Computed values

| compound | symmetry | functional | remark | total spin moment [μB/formula unit] |
|---|---|---|---|---|
| KSnBr3 | Pnma | r2SCAN+rVV10 | - | 0.00 |
| NiTa2O6 | P42/mnm | HSE12s | other calculations of this phase find no net moment | 2.00 |